Formula & Symmetry & Theory & Remark & Result \\
\hline
BaGa2O4 & Fd-3m & MACE-MPA-0 (machine-learned potential) & - & unit cell volume 797.6 Å³; number of atoms in the cell 56 \\
WMoRuPt & Pmmm & optPBE-vdW & - & unit cell volume (4 atoms) 61.09 Å³ \\
MgTe (magnesium telluride) & Fm$\bar{3}$m & PET-OMat-S (machine-learned potential) & - & unit cell volume 213.1 Å³; number of formula units Z 4 \\
Hf2As & P4/nmm & DFT (PBEsol) & - & unit cell volume 111.7 Å³; number of formula units Z 2; volume per atom 18.62 Å³ \\
TeOSe & P2$_{1}$/m & rev-vdW-DF2 & doubtful: it relaxed to a cell whose proportions differ from the given one's by over 8% & unit cell volume 120.0 Å³; number of atoms in the cell 6 \\
Rb2PbCl6 & Fm-3m & MS-B86bl & - & unit cell volume (Z = 4) 1291 Å³; volume per atom 35.85 Å³ \\
MnFeSn & Pnma & PET-OMat-S (machine-learned potential) & - & unit cell volume 186.9 Å³; number of formula units Z 4 \\
Al7Ni5 & Pmm2 & DFT (PBEsol) & - & unit cell volume 154.4 Å³; number of formula units Z 1 \\
In$_{4}$AlAsN$_{2}$Sb$_{2}$ & Cm & r2SCAN meta-GGA & - & unit cell volume 464.8 Å³; number of formula units Z 2 \\
PbSc$_{3}$N$_{2}$ & P6$_{3}$/mmc & r2SCAN+rVV10 & - & unit cell volume (Z = 2) 182.5 Å³ \\
SnPbPBr & P2/m & DFT (PBE) & - & unit cell volume (Z = 2) 232.4 Å³ \\
Mg4Cu3ZnGe4 & P-43m & r2SCAN+rVV10 & - & unit cell volume (12 atoms) 204.8 Å³ \\
MgPd$_{5}$P & P4/mmm & DFT (PBEsol) & - & unit cell volume 103.5 Å³; number of atoms in the cell 7 \\
LaNiRuB$_{2}$ & I$\bar{4}$m2 & r2SCAN meta-GGA & - & unit cell volume 144.6 Å³; number of formula units Z 2; volume per atom 14.46 Å³ \\
In$_{2}$GaAlO$_{6}$ & P$\bar{6}$m2 & SevenNet-0 (machine-learned potential) & - & unit cell volume 116.2 Å³; number of atoms in the cell 10 \\
Pb$_{2}$I$_{3}$Br & R3m & r2SCAN+rVV10 & - & unit cell volume (hexagonal axes) 722.7 Å³; number of formula units Z 3; volume per atom 40.15 Å³ \\